1. AgMgSnSe₄ in Imma: r²SCAN+rVV10 density of states at the Fermi level with spin-orbit coupling 0.36 per eV per atom